Simulation summary

At the r2SCAN+DMFT on the frontier bands at 600 K, paramagnetic level, pyrochlore Y₂V₂O₇ (bands: r2scan, kelvin: 600) shows a frontier-band DMFT gap in the paramagnetic phase of 2 eV and a long-lived local moment from DMFT on the frontier bands of 1 μ_B.